First-principles data

Crystal; Space group; Theory; Remark; Bulk over shear modulus; Longitudinal sound speed [km/s]; Transverse sound speed [km/s]; Mean sound speed [km/s]; Debye temperature [K]; Minimum lattice thermal conductivity [W/(m K)]
rhombohedral Pd2RhSc4; R-3m; r²SCAN; metallic, and in good metals electrons carry most of the heat; 2.36; 5.11; 2.66; 2.98; 330; 0.80
MnRuSe2; P-4m2; r²SCAN+rVV10; metallic, and in good metals electrons carry most of the heat; 1.49; 3.30; 1.96; 2.17; 237; 0.54
hexagonal AlGaTi4C2; P-6m2; r²SCAN; metallic, and in good metals electrons carry most of the heat; 1.22; 8.12; 5.08; 5.59; 695; 1.8
orthorhombic Mo2B3; Cmcm; r²SCAN; metallic, and in good metals electrons carry most of the heat; 1.79; 8.35; 4.73; 5.26; 743; 2.2
tetragonal AlGaP2; P-4m2; r²SCAN; -; 1.64; 7.08; 4.11; 4.56; 496; 1.1
orthorhombic ReSm2C2; Pnma; r²SCAN; metallic, and in good metals electrons carry most of the heat; 1.77; 4.70; 2.67; 2.97; 340; 0.83
trigonal Ca9As3N2; P-3m1; r²SCAN; metallic, and in good metals electrons carry most of the heat; 1.56; 5.45; 3.20; 3.55; 371; 0.81
orthorhombic Sc4AsSe3; Cmmm; r²SCAN; metallic, and in good metals electrons carry most of the heat; 1.70; 5.56; 3.19; 3.54; 385; 0.89
hexagonal Ir6MoNb; P-6m2; r²SCAN; metallic, and in good metals electrons carry most of the heat; 1.73; 5.71; 3.26; 3.62; 441; 1.1
hexagonal ZrScSe3; P-6c2; r²SCAN; metallic, and in good metals electrons carry most of the heat; 1.29; 4.31; 2.66; 2.94; 301; 0.64
tetragonal Ca4As2N; I4/mmm; r²SCAN; metallic, and in good metals electrons carry most of the heat; 1.62; 5.66; 3.29; 3.65; 381; 0.84
BaMgAg; P-62m; r²SCAN; metallic, and in good metals electrons carry most of the heat; 3.55; 2.80; 1.27; 1.43; 135; 0.30
Nb4ZnSi; P4/mcc; r²SCAN; metallic, and in good metals electrons carry most of the heat; 1.73; 6.48; 3.70; 4.11; 481; 1.2
tetragonal Ru5MgSc4; P4/mmm; r²SCAN; metallic, and in good metals electrons carry most of the heat; 2.71; 5.43; 2.70; 3.03; 358; 0.95
triclinic C22H28Cd3N2O14P2; P-1; r²SCAN+rVV10; -; 2.25; 4.47; 2.36; 2.64; 379; 1.2
hexagonal GaZnPr; P6_3/mmc; r²SCAN; metallic, and in good metals electrons carry most of the heat; 1.34; 4.56; 2.79; 3.08; 325; 0.71
triclinic YPSe4; P-1; r²SCAN+rVV10; -; 1.87; 2.87; 1.60; 1.78; 177; 0.38
tetragonal GaIr2TiCa; I-4m2; r²SCAN; metallic, and in good metals electrons carry most of the heat; 3.82; 4.36; 1.92; 2.17; 244; 0.65
tetragonal ZnPd4Sr2As3; P-4m2; r²SCAN; metallic, and in good metals electrons carry most of the heat; 3.23; 4.20; 1.96; 2.21; 244; 0.62
Cs2MnS2; Ibam; r²SCAN+rVV10; -; 3.99; 2.91; 1.26; 1.43; 134; 0.30
LiTi3S6; P-3m1; r²SCAN+rVV10; metallic, and in good metals electrons carry most of the heat; 1.42; 5.48; 3.30; 3.65; 417; 0.99
tetragonal In3Co28La18; I4/mmm; r²SCAN; metallic, and in good metals electrons carry most of the heat; 3.11; 3.70; 1.76; 1.98; 215; 0.54
monoclinic Sn2GeS4; P2_1/c; r²SCAN+rVV10; -; 1.64; 3.07; 1.78; 1.97; 201; 0.43
tetragonal BiPd6Mn; P4/mmm; r²SCAN; metallic, and in good metals electrons carry most of the heat; 3.35; 4.26; 1.97; 2.22; 262; 0.72